First-principles data

When La2Pd2Ga4SiGe (space group Pmn2_1) (2/2 superlattice) is calculated with DFT-r2SCAN (remark: doubtful: the cells may differ in a second way, such as a distortion that only some of them made, so their differences needn't come from the stated change), the V/N is 19.3 Å^3/atom. We ran r²SCAN+rVV10 on Ba2As (space group Cmce) and found that its layer height h from lowest to highest nucleus is 3.50 Å, its stacking period per layer in the parent crystal is 7.90 Å and its minimum interlayer atom–atom distance is 5.04 Å. We ran DFT-r2SCAN on CrNi5 (space group Cmmm) and found that its optical absorption per unit volume of a small spherical particle in water between 400 and 700 nm is 12 μm²/μm³ and its optical absorption per unit volume of a small spherical particle in water between 700 and 1350 nm is 3.0 μm²/μm³. When Ba2YWO6 (space group C2/m) is calculated with r²SCAN+U shifted to the HSE06 gap, the calculated absorption edge offset above Eg is 1.70 eV, the optical absorption edge at 10 μm⁻¹ (direct transitions only) is 2.69 eV, the direct-transition absorption coefficient α(589 nm) is 0.081 per μm and the ideal solar cell efficiency η (thickness L = 0.5 μm, direct absorption) is 5.0 %. We ran DFT-r2SCAN on the WGe2/ZnO (000-1) contact and found that its energy per unit interface area is 1.46 J/m². We ran DFT-r2SCAN on HfTaCu (space group P4/nmm) and found that its imaginary dielectric function ε2 (interband only) at 0.5 eV is 46, its imaginary dielectric function ε2 (interband only) at 0.75 eV is 33, its imaginary dielectric function ε2 (interband only) at 1 eV is 22, its imaginary dielectric function ε2 (interband only) at 1.25 eV is 21, its imaginary dielectric function ε2 (interband only) at 1.5 eV is 14 and its imaginary dielectric function ε2 (interband only) at 2 eV is 21. We ran r²SCAN+U on KUBr5 (space group C2/c) and found that its ΔE_hull is 39 meV/atom and its ρ is 3.99 g/cc. We ran r²SCAN shifted to the HSE06 gap on Li2PbIrO6 (space group R3) and found that its refractive index n (λ → ∞) is 3.05, its electronic contribution to the dielectric constant is 9.29, its refractive index at a wavelength of 589 nm is 2.86, its long-wavelength Δn is 0.163, its birefringence at 589 nm is 0.769 and its optical absorption edge at 1 μm⁻¹ (direct transitions only) is 1.39 eV. When RbZrCl5 (space group C2/c) is calculated with r²SCAN+rVV10, the magnitude of CQ(Zr) is 72.6 MHz and the highest zero-field quadrupole resonance frequency of the Zr nuclei is 21.5 MHz. We ran HSE12 on SO2 (space group Ama2) and found that its calculated direct band gap is 6.902 eV. When p-type transport in C7H4N3OTl (space group P-1) is calculated with r²SCAN+SOC (remark: The holes are so heavy that they may hop rather than move in bands, which the calculation assumes), the Seebeck coefficient at 900 K and a carrier concentration of 1e+18 cm⁻³ is 748 uV/K, the Seebeck coefficient at 900 K and a carrier concentration of 1e+19 cm⁻³ is 550 uV/K, the Seebeck coefficient at 900 K and a carrier concentration of 1e+20 cm⁻³ is 351 uV/K and the Seebeck coefficient at 900 K and a carrier concentration of 1e+21 cm⁻³ is 147 uV/K. When Ga substituting for Ge in TaMn2Ge (space group P4/mmm) (12.5% Ga) is calculated with DFT-r2SCAN, the DOS within ~0.4 eV of EF is 0.437 states/eV per atom, the DOS spin polarization near EF is -70.01 %, the total magnetization of the cell is 8.826 Bohr magnetons and the maximum spin magnetic moment on a single atom is 0.799 Bohr magnetons.